Computed values

FrCo3O6 (C2/m)
functional: r2SCAN+U
electron density of states mass: 16 m_e
effective density of conduction states at 300 K: 1.5e+21 per cm³
distance to the next conduction band of its spin: 0.16 eV
hole mass: 3.1 m_e
hole density of states mass: 5.2 m_e
effective density of valence states at 300 K: 2.9e+20 per cm³

Zn2SnGeN4 (I-4)
functional: DFT (r2SCAN)
electron density of states mass: 0.13 m_e
effective density of conduction states at 300 K: 1.2e+18 per cm³
distance to the next conduction band: 2.35 eV
hole mass: 1.1 m_e
hole density of states mass: 3.8 m_e
effective density of valence states at 300 K: 1.9e+20 per cm³

CsYMo2O8 (P2/c)
functional: DFT (r2SCAN)
electron density of states mass: 3.7 m_e
effective density of conduction states at 300 K: 1.8e+20 per cm³
distance to the next conduction band: 0.07 eV
hole mass: 3.9 m_e
hole density of states mass: 5.0 m_e
effective density of valence states at 300 K: 2.8e+20 per cm³

Cs2CaPaS4 (P2/m)
functional: r2SCAN+rVV10
electron density of states mass: 0.79 m_e
effective density of conduction states at 300 K: 1.8e+19 per cm³
distance to the next conduction band of its spin: 0.38 eV
hole density of states mass: 24 m_e
effective density of valence states at 300 K: 3e+21 per cm³
distance to the next valence band of its spin: 1.93 eV

SrMgSi2P4 (I-4)
functional: DFT (r2SCAN)
electron density of states mass: 1.3 m_e
effective density of conduction states at 300 K: 3.6e+19 per cm³
distance to the next conduction band: 0.55 eV
hole mass: 0.82 m_e
hole density of states mass: 0.96 m_e
effective density of valence states at 300 K: 2.4e+19 per cm³

Ga(NH3)2Cl3 (C2/m)
functional: r2SCAN+rVV10
electron density of states mass: 0.46 m_e
effective density of conduction states at 300 K: 7.8e+18 per cm³
distance to the next conduction band: 2.01 eV
hole mass: 3.5 m_e
hole density of states mass: 7.2 m_e
effective density of valence states at 300 K: 4.9e+20 per cm³

ZnSn(SO4)3 (R3c)
functional: DFT (r2SCAN)
electron density of states mass: 0.54 m_e
effective density of conduction states at 300 K: 9.9e+18 per cm³
distance to the next conduction band: 2.25 eV
hole mass: 7.5 m_e
hole density of states mass: 5.6 m_e
effective density of valence states at 300 K: 3.3e+20 per cm³

Ca2(BO3)Cl (P2_1/c)
functional: DFT (r2SCAN)
electron density of states mass: 0.51 m_e
effective density of conduction states at 300 K: 9e+18 per cm³
distance to the next conduction band: 0.33 eV
hole mass: 5.6 m_e
hole density of states mass: 6.0 m_e
effective density of valence states at 300 K: 3.7e+20 per cm³